Computed values

Compound & Symmetry & Theory & Result \\
\hline
NbP & I41md & PET-OMAD-S (machine-learned potential) & cell volume 124.6 Å³; number of formula units Z 4 \\
LiPd$_2$H & Fd$\bar{3}$m, #227 & optB88-vdW & unit cell volume (32 atoms) 498.2 Å³ \\
TiVCu & P4/nmm, #129 & r²SCAN & volume of the unit cell (6 atoms) 84.00 Å³ \\
Rh & - & CHGNet 0.3.0 (machine-learned potential) & cell volume V 56.94 Å³; number of atoms in the cell 4 \\
Ga$_2$Br$_4$ICl & Cm, #8 & HSE06+D3 & conventional cell volume 470.5 Å³; number of formula units Z 2 \\
HfZrW$_2$Cr$_2$ & Imm2, #44 & SevenNet-0 (machine-learned potential) & unit cell volume 203.0 Å³; number of formula units Z 2 \\
La2BiAlO6 & P-6m2 & GGA-PBE & unit cell volume (10 atoms) 160.7 Å³ \\
ScInN$_2$ & R3m, #160 & optB88-vdW & cell volume (hexagonal axes) 365.5 Å³; number of formula units Z 6; volume per atom 15.23 Å³ \\
Fe$_3$PtNi$_2$ & Cmmm, #65 & GGA-PBEsol & volume of the conventional unit cell 140.3 Å³; number of atoms in the cell 12 \\
Sr$_3$LiPd$_3$ & Cmcm, #63 & r²SCAN & conventional cell volume 709.9 Å³; number of atoms in the cell 28 \\
TiCrO4 & Cmmm & GGA-PBE & conventional cell volume (12 atoms) 122.7 Å³ \\
La$_3$AgAu$_2$O$_6$ & C2/m, #12 & GGA-PBEsol & unit cell volume 453.7 Å³; number of formula units Z 2; volume per atom 18.90 Å³ \\
Ta$_2$TiFe$_3$As$_3$ & Amm2, #38 & PET-OMat-S (machine-learned potential) & conventional cell volume (18 atoms) 250.3 Å³; volume per atom 13.90 Å³ \\
rhombohedral perovskite KNbO$_3$ & - & CHGNet 0.3.0 (machine-learned potential) & cell volume (hexagonal axes) 205.6 Å³; number of atoms in the cell 15 \\
Mn$_2$FePdCoNi & I4mm, #107 & GGA-PBEsol & unit cell volume (24 atoms) 293.4 Å³; volume per atom 12.22 Å³ \\
D019 Ti$_3$In & - & SOGGA11 & unit cell volume (8 atoms) 152.4 Å³; volume per atom 19.05 Å³ \\